First-principles data

DFT (r2SCAN) predicts that the Y$_3$Si (111) surface (space group Pnma, orthorhombic) has a γ$_{surf}$ of 1.14 J/m2.
DFT (r2SCAN) gives the TiLi$_2$N$_2$ (11$\bar{2}$0) surface (space group P$\bar{3}$m1, trigonal) (slab thickness = 7.6 Å) a γ$_{surf}$ of 1.86 J/m2.
DFT (r2SCAN) predicts that the SnInAg$_2$Ba (010) surface (space group Imm2, orthorhombic) (slab thickness = 9.6 Å) has a γ$_{surf}$ of 0.71 J/m2.
PET-OMat-S (machine-learned potential) gives the (110) surface of BaCaZnIn (space group F-43m) (11.1 Å film) a γ$_{surf}$ of 0.38 J/m2.
DFT (r2SCAN) gives the Hg$_2$MgEr (111) surface (space group Fm$\bar{3}$m, cubic) a γ$_{surf}$ of 1.04 J/m2.
r2SCAN+rVV10 predicts that the Al$_2$Fe$_3$Ge (20$\bar{2}$3) surface (space group P6$_3$/mmc, hexagonal) has a γ$_{surf}$ of 1.91 J/m2.
r2SCAN+D3(BJ) predicts that the CuIrHfSc (110) surface (space group F$\bar{4}$3m, cubic) (slab thickness = 6.8 Å) has a γ$_{surf}$ of 1.95 J/m2.
r2SCAN+rVV10 gives the DySBr (013) surface (space group Pmmn, orthorhombic) (top layer Br, then Dy, Br, 2 S, Dy and Br) a γ$_{surf}$ of 0.32 J/m2.
DFT (r2SCAN) gives the Be$_4$LiP$_3$ (010) surface (space group Cm, monoclinic) a γ$_{surf}$ of 0.68 J/m2.
DFT (r2SCAN) predicts that the (201) surface of La4AsTe3 (space group Cmmm) has a γ$_{surf}$ of 0.51 J/m2.
r2SCAN+rVV10 predicts that the (201) surface of Hg2I3Br (space group Cm) has a γ$_{surf}$ of 0.23 J/m2.
r2SCAN+rVV10 predicts that the SnHgAg$_2$Te$_2$S$_2$ (001) surface (space group P1, triclinic) has a γ$_{surf}$ of 0.36 J/m2.